Mg₂Ir₅SnSi₂ in P4/mbm | r²SCAN | Fermi-level DOS projected onto Ir 5d orbitals (per eV per Ir atom) 0.26 | Fermi-level DOS projected onto Sn 5s orbitals (per eV per Sn atom) 0.039 | Fermi-level DOS projected onto Sn 5p orbitals (per eV per Sn atom) 0.23 | Fermi-level DOS projected onto Si 3p orbitals (per eV per Si atom) 0.11
Cu₅ZnGe in C2/c | r²SCAN | Fermi-level DOS projected onto Cu 3d orbitals (per eV per Cu atom) 0.091 | Fermi-level DOS projected onto Zn 3d orbitals (per eV per Zn atom) 0.007 | Fermi-level DOS projected onto Ge 4s orbitals (per eV per Ge atom) 0.063 | Fermi-level DOS projected onto Ge 4p orbitals (per eV per Ge atom) 0.44
Co₅Si in C2/m | r²SCAN | Fermi-level DOS projected onto Co 3d orbitals (per eV per Co atom) 0.67 | Fermi-level DOS projected onto Si 3p orbitals (per eV per Si atom) 0.18
Y6Ge2AsSe3 in C2/m | r2SCAN+rVV10 | Fermi-level DOS projected onto Y 4d orbitals (per eV per Y atom) 0.27 | Fermi-level DOS projected onto Ge 4s orbitals (per eV per Ge atom) 0.001 | Fermi-level DOS projected onto Ge 4p orbitals (per eV per Ge atom) 0.089 | Fermi-level DOS projected onto As 4s orbitals (per eV per As atom) 0.001 | Fermi-level DOS projected onto As 4p orbitals (per eV per As atom) 0.048 | Fermi-level DOS projected onto Se 4p orbitals (per eV per Se atom) 0.040
BaAl₃Ge₂ in C2/m | r²SCAN | Fermi-level DOS projected onto Ba 5d orbitals (per eV per Ba atom) 0.23 | Fermi-level DOS projected onto Al 3p orbitals (per eV per Al atom) 0.11 | Fermi-level DOS projected onto Ge 4s orbitals (per eV per Ge atom) 0.015 | Fermi-level DOS projected onto Ge 4p orbitals (per eV per Ge atom) 0.13
Sr₂Pd₅Au₅ in Pmmm | r²SCAN | Fermi-level DOS projected onto Sr 4d orbitals (per eV per Sr atom) 0.11 | Fermi-level DOS projected onto Pd 4d orbitals (per eV per Pd atom) 0.43 | Fermi-level DOS projected onto Au 5d orbitals (per eV per Au atom) 0.073
Ag₇NiF₁₂ in R3̄ | r2SCAN+U | Fermi-level DOS projected onto Ag 4d orbitals (per eV per Ag atom) 0.54 | Fermi-level DOS projected onto Ni 3d orbitals (per eV per Ni atom) 0.039 | Fermi-level DOS projected onto F 2p orbitals (per eV per F atom) 0.15
YMgCo₂Ge₂ in P3̄m1 | r²SCAN | Fermi-level DOS projected onto Y 4d orbitals (per eV per Y atom) 0.57 | Fermi-level DOS projected onto Co 3d orbitals (per eV per Co atom) 0.76 | Fermi-level DOS projected onto Ge 4s orbitals (per eV per Ge atom) 0.017 | Fermi-level DOS projected onto Ge 4p orbitals (per eV per Ge atom) 0.31